First-principles data

Compound & Symmetry & System & Method & Remark & Result \\
\hline
LaPdAl4 & Pmma & - & DFT-r2SCAN & - & mean imaginary dielectric constant ε₂ due to interband transitions at wavelengths of 800 to 2500 nm 35 \\
W$_{2}$SiSe$_{4}$S$_{2}$ & P-3m1 & - & r²SCAN+rVV10 & - & mass density 7.22 g/cm3; formation energy with respect to competing phases 50 meV atom⁻¹; cohesive energy 4.91 eV per atom \\
Ba5SnBi2 & Pnma & - & r²SCAN+rVV10 & - & 5p orbital population per Ba atom (occupied states) 6.0; occupied Ba 5p band center relative to the valence band maximum -13.76 eV; 5s orbital population per Sn atom (occupied states) 1.7; occupied Sn 5s band center relative to the valence band maximum -5.96 eV; 5p orbital population per Sn atom (occupied states) 4.4; occupied Sn 5p band center relative to the valence band maximum -0.51 eV \\
amorphous In76Ga18Zn6 oxide & - & - & r²SCAN+rVV10 & a learned potential made the glass & electronic contribution to the dielectric constant 4.35; static relative permittivity 16.4 \\
CaV$_{2}$O(PO$_{4}$)$_{2}$ & Pnma & - & r²SCAN+U & - & B/G ratio 1.93; speed of longitudinal sound waves 7.01 km/s; transverse acoustic velocity 3.88 km/s; average sound velocity 4.32 km/s; Debye temperature 562 K; κ$_{L}$,min 1.6 W m⁻¹ K⁻¹ \\
Zr$_{5}$Si$_{2}$Sb$_{2}$ & Cmce & - & DFT-r2SCAN & - & computed E$_{gap}$ 0.00 eV \\
Bi$_{2}$ZnZrO$_{6}$ & R3 & CB electrons & HSE06+SOC & - & peak relaxation-time-normalized power factor at 300 K 9.6 ×10¹⁰ W/(m K² s); peak relaxation-time-normalized power factor at 600 K 23 ×10¹⁰ W/(m K² s); peak relaxation-time-normalized power factor at 900 K 32 ×10¹⁰ W/(m K² s) \\
YNi$_{2}$IrB & P4/mmm & - & DFT-r2SCAN & - & V/N 13.6 Å3/atom \\
cubic Li3Bi & Fm-3m & - & DFT-r2SCAN & - & pressure coefficient of the band gap dE_g/dP 14.3 meV/GPa; computed hydrostatic deformation potential of the gap (dE_g/dlnV) -0.42 eV; computed volume deformation potential of the minimum direct band gap -5.28 eV; bulk modulus (K) 29.7 GPa \\
SrIrPdGaSn & P4/nmm & - & DFT-r2SCAN & - & ε$_{2}$^inter(3 eV) 8.7; ε$_{2}$^inter(5 eV) 5.1 \\
Hg$_{4}$BeSe$_{5}$ (100) surface & I-4 & - & band alignment (HSE06, as a correction to r²SCAN+rVV10) & - & height of the HSE06 conduction band edge above the water reduction level at pH 7 -0.93 eV; VBM offset below the O₂/H₂O redox level at pH 7 (HSE06) 0.32 eV; limiting overpotential available for splitting neutral water on the most stable crystal face at the HSE06 level -0.93 eV \\
a-Si$_{0.81}$Sr$_{0.19}$O$_{0.943}$N$_{0.578}$ & - & - & r²SCAN+rVV10 & a learned potential made the glass & phonon heat capacity C$_{v}$(100 K) in the harmonic approximation 0.218 kJ/(kg K); phonon heat capacity C$_{v}$(150 K) in the harmonic approximation 0.342 kJ/(kg K); phonon heat capacity C$_{v}$(200 K) in the harmonic approximation 0.449 kJ/(kg K); phonon heat capacity C$_{v}$(250 K) in the harmonic approximation 0.539 kJ/(kg K); phonon heat capacity C$_{v}$(300 K) in the harmonic approximation 0.615 kJ/(kg K); phonon heat capacity C$_{v}$(400 K) in the harmonic approximation 0.728 kJ/(kg K) \\
NiMoF$_{6}$ & R-3 & - & r²SCAN+U & - & B$_{0}$ 31 GPa \\
Ag2B2SeS3 & C2 & at 300 K & DFT-r2SCAN & - & 100 × F$_{cubic}$/F$_{harmonic}$ at classical thermal displacements 17; four-phonon percentage of the total scattering rate of heat-carrying phonons 26; coherences' conductivity κ$_{C}$ as a percentage of total lattice thermal conductivity 13 \\
La$_{2}$TeO$_{5}$ & P2$_{1}$/c & - & r²SCAN+SOC & - & r2SCAN E$_{g}$ w/ SOC 3.12 eV \\
W$_{8}$Mn & I4/mmm & - & DFT-r2SCAN & - & ε$_{2}$^inter(3 eV) 19; ε$_{2}$^inter(5 eV) 19 \\
CeHf$_{3}$O$_{8}$ & P-1 & - & DFT-HSE06 & - & computed minimum direct band gap 3.94 eV; computed band gap in the presence of spin-orbit coupling 3.83 eV; computed smallest direct gap including spin–orbit coupling (SOC) 3.84 eV \\
Sr3Au4Sn7 & C2/m & 119Sn Mössbauer spectrum & DFT-r2SCAN & - & site-averaged isomer shift δ$_{IS}$ (CaSnO$_{3}$ or SnO$_{2}$ reference) 2.31 mm/s \\
BaZrF6 & R-3m & - & DFT-r2SCAN & - & distance to the convex hull 45 meV atom⁻¹; cohesive energy 5.75 eV per atom; mass density 4.58 g/cm3 \\
scheelite-type zirconium silicate & - & (001) plane strained biaxially by +1.6% & DFT-PBEsol & - & minimum optical phonon frequency ω$_{min}$ at the Γ point (imaginary modes negative) 194.4 1/cm \\
Fe$_{2}$TiAl & P4/mmm & - & DFT-r2SCAN & - & ΔE$_{f}$ -0.21 eV per atom \\
La$_{3}$Zn & P4/mmm & - & DFT-PBEsol & - & V/N 29.5 Å3/atom \\
MgNbRu$_{2}$ & P4/mmm & - & DFT-r2SCAN & - & avg. Bader charge (Mg) 1.58 e; avg. Bader charge (Nb) 1.25 e; avg. Bader charge (Ru) -1.41 e \\
MgRhZn & Amm2 & - & DFT-r2SCAN & - & elastic stiffness C11 218 GPa; elastic stiffness C12 86.2 GPa; elastic stiffness C13 60.5 GPa; elastic stiffness C22 176 GPa; elastic stiffness C23 100 GPa; elastic stiffness C33 207 GPa \\
Ti3TaRu4 & P4/mmm & - & r²SCAN+SOC & doubtful: it includes the strain energy of another functional's geometry & ΔE$_{f}$ -0.74 eV per atom \\
Sc2RhZn & Pmma & - & DFT-r2SCAN & - & elastic stiffness C11 171 GPa; elastic stiffness C12 84.0 GPa; elastic stiffness C13 58.3 GPa; elastic stiffness C22 152 GPa; elastic stiffness C23 89.5 GPa; elastic stiffness C33 190 GPa \\
HgZnTe$_{2}$ & P-4m2 & - & r²SCAN+rVV10 & - & distance to the convex hull 11 meV atom⁻¹; cohesive energy 2.19 eV per atom; mass density 6.93 g/cm3; formation enthalpy with spin-orbit coupling -0.342 eV per atom \\
KSnP & R3m & - & r²SCAN+rVV10 & - & electron effective mass m* 0.35 m0 \\
Cs2ZnO2 & P21/c & - & DFT-r2SCAN & - & elastic stiffness C46 -0.6 GPa \\
Ta$_{4}$N$_{5}$(001) (I4/m) on CaSe(100) (Fm-3m) & - & - & r²SCAN+rVV10 & - & shortest distance across the interface 2.47 Å; interfacial dipole shift 0.27 eV \\
Mn$_{5}$Sb(PO$_{4}$)$_{6}$ & P1 & - & r²SCAN+U & - & onset of opposite-spin states below the top of the valence band 0.07 eV; E$_{CBM}$(opposite spin) − E$_{CBM}$ 0.03 eV \\
SrBeAsH & P3m1 & - & HLE16 & - & average electronic part of the relative permittivity 7.593; polarization-averaged long-wavelength refractive index 2.756; birefringence (n$_{e}$ − n$_{o}$) -0.252 \\